DFT results

| Formula | Space group | expt. | Functional | Remark | Result |
|---|---|---|---|---|---|
| PdCuLi2K2S4 | Cm | - | PBEsol+DMFT | - | electronic heat capacity coefficient γ 6.63 mJ/(mol K²) |
| W5V5Si6 | Amm2 | - | DFT (r2SCAN) | - | energy above hull 0.0 meV/atom; cohesive energy 6.15 eV/atom; states at Fermi level 0.66 per eV per atom; unenhanced Sommerfeld coefficient 24.8 mJ/(mol K²); density 10.37 g/cm³; formation energy with spin-orbit coupling -0.437 eV/atom |
| V4GeC2Sb | P-6m2 | - | DFT (r2SCAN) | - | energy above hull 86 meV/atom; cohesive energy 5.47 eV/atom; states at Fermi level 0.46 per eV per atom; unenhanced Sommerfeld coefficient 8.56 mJ/(mol K²); density 6.91 g/cm³; formation energy with spin-orbit coupling -0.427 eV/atom |
| CdMgCaSb2 | Cm | - | PET-OMAD-S (machine-learned potential) | - | mean linear thermal expansion coefficient at 300 K 15.12 10⁻⁶/K; mean Grüneisen parameter at 300 K 1.317; heat capacity at constant pressure at 300 K 122.30 J/(mol K); entropy at 298.15 K 205.25 J/(mol K) |
| Sn2Au3Yb2 | R-3m | - | DFT (r2SCAN) | - | energy above hull 0.0 meV/atom; cohesive energy 3.72 eV/atom; states at Fermi level 0.60 per eV per atom; unenhanced Sommerfeld coefficient 9.94 mJ/(mol K²); density 12.48 g/cm³; formation energy with spin-orbit coupling -0.756 eV/atom |
| ScCrO3 | Pnma | - | r²SCAN+U | - | isochoric heat capacity (50 K) 7.0 J/(mol K); isochoric heat capacity (100 K) 28.0 J/(mol K); isochoric heat capacity (200 K) 68.5 J/(mol K); isochoric heat capacity (298 K) 91.5 J/(mol K); isochoric heat capacity (600 K) 114.5 J/(mol K); isochoric heat capacity (1000 K) 121.0 J/(mol K) |
| type-I clathrate Na4Si23 | - | density = 2.316 g/cm³ (type I clathrate, powder, X-ray density from lattice constant, X-ray diffraction) | DFT (r2SCAN) | - | energy above hull 28 meV/atom; cohesive energy 4.13 eV/atom; states at Fermi level 0.29 per eV per atom; unenhanced Sommerfeld coefficient 18.4 mJ/(mol K²); density 2.31 g/cm³ |
| SnAu7Cu5 | Imm2 | - | DFT (r2SCAN) | - | energy above hull 71 meV/atom; cohesive energy 3.58 eV/atom; states at Fermi level 0.28 per eV per atom; unenhanced Sommerfeld coefficient 8.5 mJ/(mol K²); density 14.36 g/cm³; formation energy with spin-orbit coupling 0.005 eV/atom |
| AlSiON glass (20.6 at.% Al, 19.8 at.% Si, 37.5 at.% O and 22 at.% N) | - | - | r²SCAN+rVV10 | a learned potential made the glass | vibrational entropy at 300 K 1.47 k_B per atom; zero-point energy 100 meV/atom |
| PdSe2S2 | P-1 | - | DFT (r2SCAN) | - | energy above hull 94 meV/atom; cohesive energy 3.13 eV/atom; states at Fermi level 0.45 per eV per atom; unenhanced Sommerfeld coefficient 5.30 mJ/(mol K²); density 5.16 g/cm³ |
| orthorhombic gadolinium nickelate (GdNiO3) | - | - | PBEsol+DMFT | - | electronic heat capacity coefficient γ 12.805 mJ/(mol K²) |
| Co2Si (dicobalt silicide) | P-62m | - | PBEsol+DMFT | - | electronic heat capacity coefficient γ 20.154 mJ/(mol K²) |